Within rev-vdW-DF2, CH₂N₄ (P1, #1) is found to have a unit-cell volume (Z = 1) of 72.88 Å³.
Within PBEsol, Mg3Ru2Ag (P4/mmm) is found to have a conventional cell volume (6 atoms) of 95.38 Å³ and a volume per atom of 15.90 Å³.
matlockite-type BiOI was studied in vdW-DF2, where its unit cell volume (6 atoms) equals 170.1 Å³.
Within PBE, Ti2FeC (I4mm) is found to have a unit cell volume of 96.00 Å³ and a number of atoms in the cell of 8.
Mg₃Au₂Al₅ (C2/c, #15) was studied in PBEsol, where its unit cell volume equals 1475 Å³ and its number of formula units Z equals 8.
WMoO₆ (Pm, #6) was studied in rev-vdW-DF2, where its volume of the conventional unit cell equals 101.8 Å³ and its number of formula units Z equals 1.
Pt₉Al₂Sn (P3̄m1, #164) was studied in r²SCAN, where its unit cell volume (12 atoms) equals 182.9 Å³.
Ru₂ZnAl₃ (Cmmm, #65) was studied in r²SCAN, where its cell volume equals 162.4 Å³ and its number of formula units Z equals 2.
Within PBE, Cd₂MnS₂Se (P3m1, #156) (remark: not the ground state) is found to have a unit cell volume (6 atoms) of 155.3 Å³.
W2Sn2S5Se3 (P3m1) was studied in r2SCAN+rVV10, where its unit cell volume (12 atoms) equals 261.1 Å³.
CdZnHg2STe3 (Amm2) was studied in LDA+U, where its unit cell volume equals 469.6 Å³, its number of formula units Z equals 2 and its volume per atom equals 29.35 Å³.
rock-salt ZnTe was studied in SevenNet-0 (machine-learned potential), where its unit cell volume (8 atoms) equals 192.9 Å³.
KDySe₂ (R3̄m, #166) was studied in r2SCAN+rVV10, where its cell volume V (hexagonal axes, 12 atoms) equals 340.4 Å³.
Within MEAM (force field), L10 CoPt (P4/mmm) is found to have a unit cell volume (2 atoms) of 27.01 Å³.
Within r²SCAN, RuRh₄ (I4/m, #87) is found to have a unit cell volume (10 atoms) of 136.7 Å³ and a volume per atom of 13.67 Å³.
Within rVV10, Hf₂TeSe₅ (Pm, #6) is found to have a cell volume V (8 atoms) of 204.8 Å³.
ZrScHg₆ (P6̄m2, #187) was studied in r²SCAN, where its unit-cell volume equals 170.7 Å³, its number of atoms in the cell equals 8 and its volume per atom equals 21.33 Å³.
Sr₃NiZn₂ (Pnma, #62) was studied in r²SCAN, where its volume of the unit cell equals 717.6 Å³ and its number of formula units Z equals 4.
Cd₂HgS₂Se (P3m1, #156) was studied in PBEsol, where its cell volume equals 157.0 Å³ and its number of atoms in the cell equals 6.
Within r²SCAN, In₂TeMoO₈ (Cmmm, #65) is found to have a cell volume V of 295.2 Å³, a number of formula units Z of 2 and a volume per atom of 12.30 Å³.
Within PBEsol, Nb₂Co₃NiSi₄ (C222, #21) is found to have a volume of the conventional unit cell of 250.5 Å³ and a number of atoms in the cell of 20.
Within LDA, CdSbAs (P3m1, #156) is found to have a conventional cell volume of 69.33 Å³, a number of atoms in the cell of 3 and a volume per atom of 23.11 Å³.
YGa₂ (I4₁/amd, #141) was studied in LDA, where its cell volume equals 236.0 Å³ and its number of atoms in the cell equals 12.
Within PBEsol, Ba₂IrCuS₅O (Cm, #8) is found to have a conventional cell volume (Z = 2) of 395.4 Å³.
Bi₃O₄ (P1̄, #2) was studied in r2SCAN+rVV10, where its unit cell volume (Z = 10) equals 1233 Å³.
Within LDA, RbGaGeBr6 (P312) is found to have a cell volume (Z = 1) of 292.6 Å³ and a volume per atom of 32.52 Å³.
Within HSEsol, C15 YFe₂ (Fd3̄m, #227) is found to have a unit-cell volume of 408.2 Å³ and a number of formula units Z of 8.
HgSe (Pm-3n) was studied in r2SCAN+rVV10, where its volume of the conventional unit cell (12 atoms) equals 434.5 Å³.
Ru₂GeSi (P4/mmm, #123) was studied in PET-OMat-S (machine-learned potential), where its unit cell volume equals 53.22 Å³ and its number of formula units Z equals 1.
ZrMoS2Te2 (P-6m2) was studied in vdW-DF-cx, where its unit cell volume equals 132.9 Å³ and its number of formula units Z equals 1.
Within PET-MAD-S 1.6 (machine-learned potential), Pb₃Si₃N₈ (P6̄, #174) is found to have a conventional cell volume of 194.1 Å³ and a number of formula units Z of 1.
K₂Li₄LuScSb₄ (C2/m, #12) was studied in SevenNet-l3i5 (machine-learned potential), where its volume of the unit cell equals 641.9 Å³ and its number of atoms in the cell equals 24.